First-principles data

At the r2SCAN meta-GGA level, the (10-10) surface of Eu3Ge5 (P-62m) shows a NH3 adsorption energy ΔE_ads in the molecular state from r2SCAN of -1.00 eV.